With DFT-PBEsol, we obtain for Au1 Ba1 Ca1 P1 (F-43m) a hole eff. mass (directional harmonic avg.) of 0.254 m0, a Hill-averaged shear modulus G_H of 19.99 GPa, a Young's modulus (Voigt–Reuss–Hill average) of 52.97 GPa, a single-crystal elastic constant C11 of 100.8 GPa and a single-crystal elastic constant C12 of 25.34 GPa. With LDA (VWN), we obtain for Ba2 F2 Te2 Zn1 (P-4m2) a hole eff. mass (directional harmonic avg.) of 0.611 m0. Calculations on Ge1 N8 Si4 Sn1 (Pm) with optB88-vdW yield a hole eff. mass (directional harmonic avg.) of 1.289 m0. With rVV10, we obtain for C₁₄H₁₆Cl₂N₂O₆ (P-1) (+2.4% biaxial strain in the (100) plane) (remark: doubtful: the result may have an error that comes from the set-up or the analysis) a hole eff. mass (directional harmonic avg.) of 3.144 m0. Calculations on C₆H₁₂O₆Re₂S₂ (P-1) with TASK (remark: doubtful) yield a hole eff. mass (directional harmonic avg.) of 4.858 m0. Calculations on Al3 As4 In3 P2 (Cm) (at 2 GPa) with DFT-PBEsol yield a hole eff. mass (directional harmonic avg.) of 0.209 m0. With DFT-r2SCAN, we obtain for Ba2Cu2HfSe4S (Cm) a hole eff. mass (directional harmonic avg.) of 0.497 m0, a highest Gamma-point phonon wavenumber of the calculated cell of 290.4 cm-1 and an E_mix (ref. Ba₂Cu₂HfS₅ and Ba₂Cu₂HfSe₅, both C2/m) of 7.567 meV/atom. Calculations on HfO2 (Pa-3) with MVS (remark: doubtful) yield a hole eff. mass (directional harmonic avg.) of 1.310 m0. With DFT-HSE06, we obtain for H4 Te1 Y2 (R-3m) (remark: doubtful) a hole eff. mass (directional harmonic avg.) of 0.156 m0. Calculations on La2 O6 Sr1 Ti1 (R-3) with DFT-r2SCAN yield a hole eff. mass (directional harmonic avg.) of 1.568 m0, a Hill-averaged shear modulus G_H of 48.15 GPa, a Young's modulus (Voigt–Reuss–Hill average) of 126.0 GPa, a single-crystal elastic constant C11 of 223.7 GPa and a single-crystal elastic constant C12 of 94.75 GPa. With DFT-PBEsol, we obtain for Mo1 O12 Y6 (R-3) (remark: doubtful) a hole eff. mass (directional harmonic avg.) of 2.098 m0. Calculations on Hg1 S1 Se1 Zn1 (P6₃mc) with DFT-PBEsol (remark: doubtful: the gap is so narrow that the bands may be inverted) yield a hole eff. mass (directional harmonic avg.) of 0.090 m0.